Crystal & Space group & Theory & Remark & Result \\
\hline
cubic Cs4Ca3PuCl12 & Im-3m & r2SCAN+U & - & energy above the convex hull 5 meV atom⁻¹; density ρ 3.34 g/cm³ \\
rhombohedral BiSbTe2S & R3m & r2SCAN+rVV10 & - & energy above the convex hull 5 meV atom⁻¹; atomization energy per atom 2.95 eV per atom; density ρ 6.63 g/cm³; SOC-corrected formation energy -0.213 eV per atom \\
RaYCuFeO5 & P4mm & r2SCAN+U & One compound that might be among its lowest competing phases, Ra14Y7Cu20O42 (structure by analogy, space group P1, with 83 atoms in its primitive cell), went uncalculated, so the energy above the hull may be too low & energy above the convex hull 0.0 meV atom⁻¹ \\
monoclinic Rb2NpPu2S6 & C2/m & r2SCAN+rVV10 & - & energy above the convex hull 6 meV atom⁻¹; atomization energy per atom 4.88 eV per atom; density ρ 5.41 g/cm³ \\
trigonal Ta3SBr6Cl & P3m1 & r2SCAN+rVV10 & - & energy above the convex hull 9 meV atom⁻¹; atomization energy per atom 4.64 eV per atom; density ρ 6.68 g/cm³; SOC-corrected formation energy -1.148 eV per atom \\
monoclinic KCr5Se8 & C2/m & r²SCAN & - & energy above the convex hull 0.0 meV atom⁻¹; atomization energy per atom 3.70 eV per atom; density ρ 5.05 g/cm³ \\
monoclinic Ca3CdBr6Cl2 & C2/m & r2SCAN+rVV10 & - & energy above the convex hull 25 meV atom⁻¹; atomization energy per atom 3.71 eV per atom; density ρ 3.62 g/cm³ \\
rhombohedral CaBi2GaO6 & R3 & r²SCAN & - & energy above the convex hull 100 meV atom⁻¹; atomization energy per atom 4.41 eV per atom; density ρ 7.54 g/cm³; SOC-corrected formation energy -1.664 eV per atom \\
hexagonal CaNiO3 & P63/mmc & r2SCAN+U & - & energy above the convex hull 82 meV atom⁻¹; density ρ 4.47 g/cm³ \\
monoclinic Li5V(PO4)2F2 & P21/c & r2SCAN+U & - & energy above the convex hull 5 meV atom⁻¹; density ρ 2.94 g/cm³ \\
BaLaAuTe3 & Pnma & r2SCAN+rVV10 & - & energy above the convex hull 0.0 meV atom⁻¹; atomization energy per atom 4.49 eV per atom; density ρ 7.05 g/cm³; SOC-corrected formation energy -1.519 eV per atom \\
monoclinic AgBi2S3Cl & P21/m & r²SCAN & - & energy above the convex hull 0.0 meV atom⁻¹; atomization energy per atom 3.04 eV per atom; density ρ 6.59 g/cm³; SOC-corrected formation energy -0.434 eV per atom \\
rhombohedral Ge3Ir2Te3 & R-3 & r²SCAN & - & energy above the convex hull 0.0 meV atom⁻¹; atomization energy per atom 4.49 eV per atom; density ρ 8.95 g/cm³; SOC-corrected formation energy -0.384 eV per atom \\
tetragonal Mg2PoS & I-42d & r2SCAN+rVV10 & - & energy above the convex hull 67 meV atom⁻¹; atomization energy per atom 3.44 eV per atom; density ρ 4.21 g/cm³; SOC-corrected formation energy -1.093 eV per atom \\
orthorhombic ZnWO3F2 & Cmcm & r²SCAN & - & energy above the convex hull 14 meV atom⁻¹; atomization energy per atom 5.24 eV per atom; density ρ 6.30 g/cm³; SOC-corrected formation energy -2.409 eV per atom \\
monoclinic Cs5KH6 & C2/m & r2SCAN+rVV10 & - & energy above the convex hull 15 meV atom⁻¹; atomization energy per atom 1.86 eV per atom; density ρ 3.33 g/cm³ \\
cubic Be3Mn4Ge3O12S & P-43n & r2SCAN+U & - & energy above the convex hull 0.0 meV atom⁻¹; density ρ 3.78 g/cm³ \\
monoclinic La4C7 & P21/c & r²SCAN & - & energy above the convex hull 12 meV atom⁻¹; atomization energy per atom 6.59 eV per atom; density ρ 5.48 g/cm³ \\
cubic AgAsF6 & Fm-3m & r²SCAN & - & energy above the convex hull 25 meV atom⁻¹; atomization energy per atom 3.43 eV per atom; density ρ 3.40 g/cm³ \\
monoclinic Ba5Bi2 & C2/c & r2SCAN+rVV10 & - & energy above the convex hull 27 meV atom⁻¹; atomization energy per atom 3.17 eV per atom; density ρ 5.34 g/cm³; SOC-corrected formation energy -0.842 eV per atom \\
rhombohedral Rb3LiNp3S8 & R-3m & r2SCAN+rVV10 & - & energy above the convex hull 54 meV atom⁻¹; atomization energy per atom 4.61 eV per atom; density ρ 4.80 g/cm³; SOC-corrected formation energy -1.713 eV per atom \\
monoclinic HgPdP2O7 & C2/c & r²SCAN & - & energy above the convex hull 0.0 meV atom⁻¹; atomization energy per atom 4.52 eV per atom; density ρ 5.22 g/cm³; SOC-corrected formation energy -1.676 eV per atom \\
CuAuSe2S2 & P21/m & r²SCAN & - & energy above the convex hull 49 meV atom⁻¹; atomization energy per atom 3.14 eV per atom; density ρ 6.27 g/cm³; SOC-corrected formation energy -0.097 eV per atom \\
trigonal LiZnAlF6 & P-31c & r²SCAN & - & energy above the convex hull 45 meV atom⁻¹; atomization energy per atom 4.58 eV per atom; density ρ 3.73 g/cm³ \\
Cm2ReO5 & I4/m & r²SCAN & - & energy above the convex hull 7 meV atom⁻¹; atomization energy per atom 6.56 eV per atom; density ρ 11.15 g/cm³; total magnetic moment 0.00 μB per formula unit; SOC-corrected formation energy -2.863 eV per atom \\
monoclinic Na3YSc2Se6 & C2/m & r²SCAN & - & energy above the convex hull 7 meV atom⁻¹; atomization energy per atom 4.43 eV per atom; density ρ 4.18 g/cm³ \\
KHg2CoO4 & I222 & r2SCAN+U & - & energy above the convex hull 75 meV atom⁻¹; density ρ 7.21 g/cm³; SOC-corrected formation energy -0.899 eV per atom \\
trigonal Mg3Ta6O11 & P-3m1 & r²SCAN & - & energy above the convex hull 6 meV atom⁻¹; atomization energy per atom 6.89 eV per atom; density ρ 9.38 g/cm³; SOC-corrected formation energy -2.675 eV per atom \\
triclinic C3H8N10O & P-1 & r2SCAN+rVV10 & - & energy above the convex hull 272 meV atom⁻¹; atomization energy per atom 4.26 eV per atom; density ρ 1.73 g/cm³ \\
YSiO & R-3m & r²SCAN & - & energy above the convex hull 0.0 meV atom⁻¹; atomization energy per atom 6.25 eV per atom; density ρ 4.28 g/cm³ \\
monoclinic K2NaNpBr8 & P2/m & r2SCAN+rVV10 & - & energy above the convex hull 102 meV atom⁻¹; atomization energy per atom 3.23 eV per atom; density ρ 3.81 g/cm³; SOC-corrected formation energy -1.580 eV per atom \\
monoclinic C8H10N2 & P21/c & r2SCAN+rVV10 & - & energy above the convex hull 176 meV atom⁻¹; atomization energy per atom 4.77 eV per atom; density ρ 1.31 g/cm³ \\